First-principles data

Pd5TlP (space group P4/mmm)
functional: r²SCAN
interband ε2 (3 eV): 10
interband ε2 (5 eV): 5.8

Ni4PdAlAs (space group P4/mmm)
functional: r²SCAN
interband ε2 (3 eV): 12
interband ε2 (5 eV): 5.9

MnRhO4 (space group Cmmm)
functional: r²SCAN+U
interband ε2 (0.5 eV): 13
interband ε2 (0.75 eV): 4.1
interband ε2 (1 eV): 2.4
interband ε2 (1.25 eV): 2.8
interband ε2 (1.5 eV): 4.5
interband ε2 (2 eV): 9.4

CuAu2Zn (space group P4/mmm)
functional: r²SCAN
interband ε2 (3 eV): 7.8
interband ε2 (5 eV): 4.9

Sr2Cu3Si2 (space group C2/m)
functional: r²SCAN
interband ε2 (0.5 eV): 40
interband ε2 (0.75 eV): 24
interband ε2 (1 eV): 21
interband ε2 (1.25 eV): 20
interband ε2 (1.5 eV): 19
interband ε2 (2 eV): 13

Sr2MgNi4Ge3 (space group P-4m2)
functional: r²SCAN
interband ε2 (3 eV): 7.2
interband ε2 (5 eV): 5.4

YZn4Ga3 (space group P4/mmm)
functional: r²SCAN
interband ε2 (3 eV): 22
interband ε2 (5 eV): 5.9

LaCu4Zn8 (space group I4/mmm)
functional: r²SCAN
interband ε2 (3 eV): 9.6
interband ε2 (5 eV): 6.3

BaRhAg2In4 (space group R-3m)
functional: r²SCAN
interband ε2 (3 eV): 12
interband ε2 (5 eV): 5.9

HfZr2C3 (space group P-3m1)
functional: r²SCAN
interband ε2 (3 eV): 10
interband ε2 (5 eV): 9.6

Y4RuRh (space group I41/amd)
functional: r²SCAN
interband ε2 (3 eV): 12
interband ε2 (5 eV): 8.1

YRh3Ge2 (space group P6/mmm)
functional: r²SCAN
interband ε2 (3 eV): 12
interband ε2 (5 eV): 6.4

NdZn5 (space group P6/mmm)
functional: r²SCAN
interband ε2 (3 eV): 21
interband ε2 (5 eV): 7.3

La2IrPdAg (space group P4/nmm)
functional: r²SCAN
interband ε2 (0.5 eV): 43
interband ε2 (0.75 eV): 38
interband ε2 (1 eV): 28
interband ε2 (1.25 eV): 20
interband ε2 (1.5 eV): 22
interband ε2 (2 eV): 20

TaW2Mo3 (space group P4/mmm)
functional: r²SCAN
interband ε2 (3 eV): 23
interband ε2 (5 eV): 22

Li2BaMg2Si2 (space group R-3m)
functional: r²SCAN
interband ε2 (3 eV): 17
interband ε2 (5 eV): 5.7

Ca3MgGa (space group Cmcm)
functional: r²SCAN
interband ε2 (0.5 eV): 77
interband ε2 (0.75 eV): 51
interband ε2 (1 eV): 30
interband ε2 (1.25 eV): 25
interband ε2 (1.5 eV): 17
interband ε2 (2 eV): 8.7

HoCu4Ag (space group F-43m)
functional: r²SCAN
interband ε2 (3 eV): 9.1
interband ε2 (5 eV): 5.5

SrRhZn4 (space group Pmma)
functional: r²SCAN
interband ε2 (0.5 eV): 105
interband ε2 (0.75 eV): 64
interband ε2 (1 eV): 38
interband ε2 (1.25 eV): 33
interband ε2 (1.5 eV): 23
interband ε2 (2 eV): 13

YNi2B2 (space group C2/c)
functional: r²SCAN
interband ε2 (3 eV): 11
interband ε2 (5 eV): 6.7

TaVMoFe (space group F-43m)
functional: r²SCAN
interband ε2 (0.5 eV): 60
interband ε2 (0.75 eV): 57
interband ε2 (1 eV): 57
interband ε2 (1.25 eV): 46
interband ε2 (1.5 eV): 34
interband ε2 (2 eV): 29

Y6GeC2S3 (space group C2/m)
functional: r²SCAN
interband ε2 (3 eV): 5.6
interband ε2 (5 eV): 6.8

C49 HfSi2 (space group Cmcm)
functional: r²SCAN
interband ε2 (0.5 eV): 31
interband ε2 (0.75 eV): 30
interband ε2 (1 eV): 27
interband ε2 (1.25 eV): 25
interband ε2 (1.5 eV): 23
interband ε2 (2 eV): 25

CaIrGa6 (space group P4/mmm)
functional: r²SCAN
interband ε2 (0.5 eV): 67
interband ε2 (0.75 eV): 52
interband ε2 (1 eV): 35
interband ε2 (1.25 eV): 27
interband ε2 (1.5 eV): 22
interband ε2 (2 eV): 16